r2SCAN meta-GGA predicts that europium orthotantalate in I41/amd has a unit cell volume (Z = 4) of 365.3 Å³.

r2SCAN meta-GGA gives Ce3NS3 in Pnma a unit cell volume (28 atoms) of 650.7 Å³.

rev-vdW-DF2 predicts that MoCo2Au2 in P-3m1 has a cell volume V (5 atoms) of 72.89 Å³ and a volume per atom of 14.58 Å³.

r2SCAN meta-GGA gives ScCu2Al3 in P6/mmm a unit cell volume (Z = 1) of 93.48 Å³.

r2SCAN meta-GGA predicts that SrSe3 in Pc has a unit cell volume (Z = 2) of 232.5 Å³ and a volume per atom of 29.07 Å³.

DFT (PBEsol) predicts that HgZn4Se4Te in Imm2 has a unit cell volume (20 atoms) of 491.6 Å³.

DFT (PBEsol) gives CsRbIn2O2 in Cm a unit-cell volume of 308.0 Å³, a number of atoms in the cell of 12 and a volume per atom of 25.67 Å³.

rev-vdW-DF2 gives TiCu2Ge in P4/mmm a conventional cell volume (4 atoms) of 55.78 Å³ and a volume per atom of 13.95 Å³.

r2SCAN+rVV10 predicts that LiUI6 in C2 has a volume of the conventional unit cell of 634.1 Å³ and a number of formula units Z of 2.

HSE06+D3 gives wurtzite-stannite Ag2HgSnS4 a unit cell volume of 380.3 Å³, a number of formula units Z of 2 and a volume per atom of 23.77 Å³.

PET-OMAD-S (machine-learned potential) gives CdHgSeTe in Pmm2 a volume of the unit cell of 125.6 Å³ and a number of atoms in the cell of 4.

r2SCAN meta-GGA gives eta-Ti4Cu2O a cell volume (Z = 16) of 1477 Å³ and a volume per atom of 13.19 Å³.

rVV10 gives CdCl2-type manganese dichloride a volume of the unit cell (hexagonal axes, 9 atoms) of 203.6 Å³ and a volume per atom of 22.62 Å³.

DFT (PBEsol) predicts that Ti4NiH5 in Imm2 has a volume of the unit cell (20 atoms) of 174.8 Å³.

r2SCAN meta-GGA gives Zr2SiGe in Pmmm a unit-cell volume of 75.41 Å³ and a number of formula units Z of 1.

DFT (PBEsol) predicts that YZrTaO6 in P42nm has a volume of the conventional unit cell (Z = 2) of 232.5 Å³ and a volume per atom of 12.92 Å³.

SevenNet-l3i5 (machine-learned potential) predicts that Sr2TiZrO6 in Fm-3m has a conventional cell volume (40 atoms) of 538.6 Å³.

r2SCAN meta-GGA predicts that YHg2 in P6/mmm has a unit cell volume of 71.64 Å³, a number of atoms in the cell of 3 and a volume per atom of 23.88 Å³.

mBEEF gives Al3B4Sb5As2 in Imm2 a volume of the unit cell (28 atoms) of 585.7 Å³ and a volume per atom of 20.92 Å³.

r2SCAN meta-GGA gives Ba2As in I4/mmm a volume of the unit cell of 457.4 Å³ and a number of atoms in the cell of 12.

DFT (PBE) predicts that HfTiV2Si4 in Pm has a cell volume of 117.3 Å³ and a number of atoms in the cell of 8.

TM gives CaNbB4 in P6/mmm a conventional cell volume (6 atoms) of 61.83 Å³ and a volume per atom of 10.30 Å³.

MACE-MPA-0 (machine-learned potential) gives Ti2Ta2Si3Ge in Pmm2 a cell volume V of 126.8 Å³ and a number of formula units Z of 1.

HSE06 hybrid DFT predicts that RbCsAg3AuAs2 in Cm has a volume of the conventional unit cell of 566.9 Å³, a number of formula units Z of 2 and a volume per atom of 35.43 Å³.